Calculated properties

[r2SCAN+rVV10] defect chalcopyrite CdIn2Te4 (I-4): m_e* (DOS) = 0.14 m₀, effective density of states in the conduction band at room temperature = 1.3e+18 per cm³, energy separation to the next conduction band = 0.56 eV, m_h* = 0.53 m₀, m*_DOS,h = 1.2 m₀, hole effective density of states (Nv) at room temperature = 3.3e+19 per cm³